LaPt3B (P4mm) by r2SCAN => E_form -0.98 eV/atom
NaTlCl4 (I4_1/a) by r2SCAN+rVV10 => E_form -1.33 eV/atom
Ti2VIr (Ama2), (111) surface, ending in TiV over 2 Ti by r2SCAN => work function φ 3.82 eV
Sr2LaNi9 (R-3m) by r2SCAN => density of states at the Fermi level 0.61 per eV per atom
K(110)/LiYF4(101) interface by r2SCAN+rVV10 (remark: this method failed a lab check: a work of adhesion's change between two substrates) => W_sep 0.33 J/m^2, work of adhesion Wad (at most 2γ_metal) 0.26 J/m^2, Young–Dupré contact angle 0 degrees
Ba3Y2O6 (I4/mmm) by r2SCAN+SOC => energy separation of the spin-split valence bands 0.00 meV, valence-band linear Rashba/Dresselhaus spin-splitting coefficient 0.00 eV Å, spin splitting of the conduction band 0.00 meV, conduction-band spin-splitting constant α 0.00 eV Å
VCuGa2 (P4/mmm) by LDA => density of states within about 0.2 eV of the Fermi energy 0.361 states/eV per atom, average Fermi velocity 4.082 10⁵ m/s
Li2PtH2 (Immm) by r2SCAN => CIE L* 83, color coordinate a* -2, b* (CIELAB color) 5, metric chroma C*ab 5
W2RhAg (I4/mmm) by HSE06 (remark: without LO-TO splitting) => highest optical phonon frequency at Γ 234 1/cm
VCrB3 (Cmcm) by r2SCAN => EFG Vzz (V) 1.19 ×10²¹ V/m², V-site field-gradient asymmetry parameter 0.18, V quadrupolar coupling magnitude 1.50 MHz, frequency of the uppermost V NQR line 0.320 MHz, EFG Vzz (Cr) 0.88 ×10²¹ V/m², Cr-site field-gradient asymmetry parameter 0.50
Ni2RhPt3 (P4/mmm) by r2SCAN => average partial charge on nickel by Bader partitioning 0.44 e, average partial charge on rhodium by Bader partitioning 0.20 e, average partial charge on platinum by Bader partitioning -0.36 e
Fe2PtGa (P4/mmm) by r2SCAN => EFG Vzz (Fe) 5.48 ×10²¹ V/m², Fe-site field-gradient asymmetry parameter 0.93, EFG Vzz (Ga) 0.95 ×10²¹ V/m², Ga-site field-gradient asymmetry parameter 0.00, Ga quadrupolar coupling magnitude 3.93 MHz, frequency of the uppermost Ga NQR line 1.97 MHz
FeCoGa2 (P4/mmm) by r2SCAN (remark: metallic, and in good metals electrons carry most of the heat) => ratio of bulk modulus to shear modulus 3.45, longitudinal wave velocity 5.05 km s⁻¹, shear-wave speed cs 2.31 km s⁻¹, average sound velocity 2.60 km s⁻¹, Debye temperature TD 338 K, minimum lattice thermal conductivity κ_min 1.0 W m-1 K-1
Os3Nb on amorphous HfO2 by r2SCAN with HSE06 band edges (remark: a learned potential made the glass; doubtful) => p-type SBH 3.648 eV
Ag6ZnGa8 (R-3) by r2SCAN => EFG Vzz (Ag) 3.35 ×10²¹ V/m², Ag-site field-gradient asymmetry parameter 0.57, EFG Vzz (Zn) 7.55 ×10²¹ V/m², Zn-site field-gradient asymmetry parameter 0.00, Zn quadrupolar coupling magnitude 22.3 MHz, frequency of the uppermost Zn NQR line 6.68 MHz
LiZr2N3 (Cmcm), (001) surface by r2SCAN => surface ionisation energy 4.60 eV